Calculated properties

According to SevenNet-l3i5 (machine-learned potential), Cd5MgTe6 (space group C222, No. 21) has a unit cell volume of 865.0 Å³ and a number of atoms in the cell of 24.